Calculated properties

* SrPH (space group P21/m): r²SCAN enthalpy of formation -0.90 eV/atom
* tetragonal ZrNi2Ga2 (space group P4/nmm): r²SCAN enthalpy of formation -0.49 eV/atom
* tetragonal Ca2Zn3La (space group P4/mmm): SCAN+rVV10 (remark: doubtful: it includes the strain energy of another functional's geometry) enthalpy of formation -0.28 eV/atom
* monoclinic Rb2CaPbCl6 (space group P2_1/c): r²SCAN+rVV10 enthalpy of formation -2.21 eV/atom
* CsCe2Br7 (space group Pnma): r²SCAN+U enthalpy of formation -2.24 eV/atom
* PdAg2Sn4 (space group C2/m): r²SCAN+SOC enthalpy of formation -0.08 eV/atom
* C15 NdMg2: r²SCAN enthalpy of formation -0.13 eV/atom
* rhombohedral Sr2Ni16Al (space group R3m): r²SCAN enthalpy of formation -0.05 eV/atom
* tetragonal Hf2ZrCN2 (space group I4/mmm): r²SCAN-L enthalpy of formation -1.65 eV/atom
* hexagonal TaCo2As3 (space group P-6m2): r²SCAN+rVV10 enthalpy of formation -0.33 eV/atom
* MgPbGeO4 (space group Pmc21): GGA-PBEsol enthalpy of formation -1.37 eV/atom
* Ba4Ru2SO7 (space group C2/m): r²SCAN enthalpy of formation -2.03 eV/atom